FeVMoO7 in P21/c
functional: r2SCAN+U
net magnetic moment: 0.00 μB/formula unit

CsRb2KW2O8 in P-3m1
functional: r2SCAN meta-GGA
magnetic moment per formula unit: 0.00 μB

orthorhombic Fe₂(PO₄)Cl in Fddd
functional: r2SCAN+U
total spin moment per formula unit: 0.00 μB

tetragonal Ti₂GeO₆ in I4₁/amd
functional: r2SCAN meta-GGA
magnetic moment per formula unit: 0.00 μB

orthorhombic SrSeS in Ima2
functional: HSE06+D3
total magnetic moment: 0.00 μB/formula unit

fct FePt
functional: WC
magnetic moment: 3.27 μB per formula unit

tetragonal Fe-Ni-Ga compound Fe₂NiGa in P4/nmm
functional: DFT (PBE)
net moment: 4.82 μB/formula unit

rhombohedral yttrium indium oxide Y₃InO₆ in R3̄
functional: r2SCAN+rVV10
total magnetic moment: 0.00 μB per formula unit

wurtzite CdSe in P6₃mc
functional: r2SCAN+rVV10
magnetic moment per formula unit: 0.00 μB

rhombohedral Y-Co-Zn compound YCo₂Zn in R3m
functional: HISS
remark: doubtful: it relaxed to a cell whose proportions differ from the given one's by over 8%; another spin order may be lower
net magnetic moment: 3.09 μB/formula unit

tetragonal scandium platinum antimonide ScPt₆Sb in P4/mmm
functional: r2SCAN meta-GGA
total spin moment per formula unit: 0.00 μB

Fr4Sn2S5 in Cm
functional: r2SCAN meta-GGA
total magnetic moment per formula unit: 0.00 μB

K4Ta3O10 in I4/mmm
functional: r2SCAN meta-GGA
remark: the magnetic order is undecided
total spin moment: 1.00 μB/formula unit

monoclinic Co-Pt-Cu-Ni compound Co₃Pt₆CuNi₂ in C2/m
functional: r2SCAN meta-GGA
remark: another spin order may be lower
net magnetisation per formula unit: 8.79 Bohr magnetons

hexagonal SrAs₂O₆ in P6₃/mcm
functional: r2SCAN meta-GGA
net magnetisation per formula unit: 0.00 Bohr magnetons

CaAsO2Cl in P21/m
functional: r2SCAN meta-GGA
total magnetic moment: 0.00 μB per formula unit

rhombohedral samarium iron thorium oxide Sm₃Fe₄ThO₁₂ in R3
functional: HSE06 hybrid DFT
remark: 4f moments left out
net magnetic moment: 1.0 μB/formula unit

monoclinic HBr₃ in P2₁
functional: r2SCAN+rVV10
net magnetic moment: 0.00 μB per formula unit

orthorhombic lithium cobalt nitride Li₅CoN₃ in Imm2
functional: r2SCAN meta-GGA
net moment: 0.00 μB/formula unit

orthorhombic Zr-V-Al compound ZrVAl in Amm2
functional: r2SCAN meta-GGA
total magnetic moment: 0.00 μB per formula unit

orthorhombic zirconium chromium nitride Zr₂CrN₃ in Immm
functional: DFT (PBEsol)
remark: another spin order may be lower
total spin moment: 2.27 μB/formula unit

cubic Ba₂CaSeO₆ in Fm3̄m
functional: r2SCAN meta-GGA
net moment per formula unit: 0.00 μB

CsCl-type LuPd
functional: r2SCAN meta-GGA
net moment: 0.00 μB/formula unit

monoclinic Co-Pt compound Co₃Pt in P2/m
functional: r2SCAN meta-GGA
net magnetisation: 6.25 μB per formula unit

orthorhombic Hf-W-Co compound HfWCo in Imma
functional: r2SCAN meta-GGA
total spin moment per formula unit: 0.00 μB

cubic chromium platinum gallium sulfide Cr₄PtGaS₈ in F4̄3m
functional: HSE06 hybrid DFT
remark: doubtful: the run may have ended in a false, metastable or unconverged electronic or spin state; another spin order may be lower
net magnetisation per formula unit: 13.00 Bohr magnetons

orthorhombic magnesium copper oxide MgCu₃O₄ in Amm2
functional: DFT (PBEsol)
remark: another spin order may be lower
net magnetic moment: 1.08 μB/formula unit

monoclinic magnesium gallium oxide Mg₃Ga₂O₄ in C2/m
functional: r2SCAN meta-GGA
magnetic moment per formula unit: 0.00 μB

cubic thorium cadmium nitride Th₃CdN in Pm3̄m
functional: r2SCAN meta-GGA
total magnetic moment: 0.00 μB per formula unit

MnP-type FeAs in Pnma
functional: r2SCAN meta-GGA
total spin moment: 0.00 μB per formula unit

tetragonal Nb-Cr-Ru compound Nb₄CrRu₃ in P4/mmm
functional: r2SCAN meta-GGA
magnetic moment per formula unit: 0.6 μB

Ni3Pt2AgGaTe2 in I4mm
functional: r2SCAN meta-GGA
net magnetic moment: 0.00 μB per formula unit